At the DFT-r2SCAN level, RhBaCsH6 [F-43m] shows a volume of the conventional unit cell of 586.4 Å³ and a number of formula units Z of 4.
According to DFT-r2SCAN, Cd6S5Se [R3m] has a volume of the conventional unit cell (hexagonal axes) of 933.9 Å³ and a number of formula units Z of 3.
At the DFT-r2SCAN level, Cd6SeS3Te2 [C2] shows a volume of the conventional unit cell (Z = 2) of 695.8 Å³.
At the DFT-r2SCAN level, Zn3Ca2Se2Te3 [R3m] shows a volume of the conventional unit cell (hexagonal axes) of 931.4 Å³ and a number of atoms in the cell of 30.